With DFT-PBE, we obtain for BiTaO4 [Pbcn] a unit cell volume (24 atoms) of 350.8 Å³ and a volume per atom of 14.61 Å³.
Calculations on ZnAl [P4/nmm] with DFT-r2SCAN yield a unit cell volume of 121.2 Å³ and a number of formula units Z of 4.
Calculations on Ti2NbBi [P42/mmc] with DFT-r2SCAN yield a unit cell volume of 151.0 Å³ and a number of formula units Z of 2.
Calculations on GaAlP2 [P-4m2] with SCAN yield a unit cell volume of 81.39 Å³ and a number of formula units Z of 1.
Calculations on W2O3S3 [Cmmm] with PET-OMAD-S (machine-learned potential) yield a unit cell volume of 298.8 Å³, a number of formula units Z of 2 and a volume per atom of 18.67 Å³.
With DFT-r2SCAN, we obtain for CaNbF6 [P-1] a unit cell volume of 150.8 Å³ and a number of formula units Z of 1.
Calculations on Ba2CuTeO6 [C2/m] with DFT-HSE06 yield a unit cell volume (40 atoms) of 570.0 Å³.
Calculations on GdAlF6 [Fm-3m] with DFT-r2SCAN yield a unit cell volume of 520.3 Å³ and a number of atoms in the cell of 32.